Calculated properties

1. Ge2AsTe4 [#12]: r2SCAN+rVV10 net magnetic moment 0.00 μB/formula unit
2. BaCo2Ge2O7 [Cmcm]: r2SCAN meta-GGA magnetic moment per formula unit 0.00 μB
3. MgFeRuP2 [#119]: r2SCAN meta-GGA net moment 0.00 μB per formula unit
4. MnV2(PO4)2 [#14]: r2SCAN+U total spin moment 0.00 μB/formula unit
5. LiBeVO4 [#82]: r2SCAN+U magnetic moment 0.00 μB per formula unit
6. Sr2LuIn3O8 [Pmn21]: r2SCAN meta-GGA net moment 0.00 μB/formula unit
7. CoPd [#6]: DFT (PBEsol) (remark: another spin order may be lower) magnetic moment 2.13 μB/formula unit
8. Co2Ni3Cu [#8]: DFT (PBEsol) (remark: another spin order may be lower) magnetic moment per formula unit 5.31 μB
9. Er3Cu4Ge4 [Immm]: r2SCAN meta-GGA (remark: 4f moments left out) total magnetic moment 0.00 μB per formula unit
10. Ta3Mn4Ga [#123]: r2SCAN meta-GGA total spin moment per formula unit 5.77 μB
11. LaHg3 [P63/mmc]: r2SCAN meta-GGA magnetic moment 0.00 μB per formula unit
12. Cs2Na4Zn2O5 [P42/mnm]: r2SCAN+rVV10 total spin moment 0.00 μB per formula unit
13. gaspéite (NiCO3): r2SCAN+U magnetic moment per formula unit 0.00 μB
14. W3Pb [Pmmn]: r2SCAN meta-GGA net magnetic moment per formula unit 0.00 μB
15. ZrMo7S16 [Cm]: r2SCAN+D4 net magnetic moment 0.00 μB per formula unit
16. Na22Sb7S31 [P2]: r2SCAN meta-GGA (remark: the magnetic order is undecided) total magnetic moment per formula unit 0.00 μB
17. KLiTiF6 [P312]: r2SCAN meta-GGA total magnetic moment per formula unit 0.00 μB
18. CsMg(BF4)3 [#167]: r2SCAN meta-GGA net magnetic moment per formula unit 0.00 μB
19. MgCdCr4Se8 [#216]: PBEsol+U total spin moment 12.00 μB/formula unit
20. MgNb2N3 [P63/mcm]: DFT (PBEsol) total spin moment 0.00 μB/formula unit
21. Cu2InGaSe4 [I-4]: r2SCAN meta-GGA total magnetic moment 0.00 μB per formula unit
22. InZrN [#115]: r2SCAN meta-GGA net moment per formula unit 0.00 μB
23. CaMgTi2O6 [R3]: r2SCAN meta-GGA total spin moment per formula unit 0.00 μB
24. ScNbCoRu [#216]: r2SCAN meta-GGA magnetic moment per formula unit 1.10 μB
25. α-Bi2O3: r2SCAN+rVV10 magnetic moment 0.00 μB per formula unit
26. Co3Ga3Ge [#166]: r2SCAN meta-GGA net moment 1.67 μB/formula unit
27. PaGe [#12]: r2SCAN meta-GGA (remark: the magnetic order is undecided) net moment 0.00 μB/formula unit
28. GdPtCu4 [#216]: r2SCAN+rVV10 magnetic moment 7.52 μB/formula unit
29. ZrVN2 [#123]: DFT (PBEsol) (remark: not the ground state) magnetic moment per formula unit 1.25 μB
30. Y5C3 [R-3m]: r2SCAN+rVV10 total magnetic moment per formula unit 1.29 μB
31. Cr3Ni3Pd [Amm2]: r2SCAN meta-GGA total spin moment 0.00 μB/formula unit
32. LT-ZrMo2O8: r2SCAN meta-GGA net moment per formula unit 0.00 μB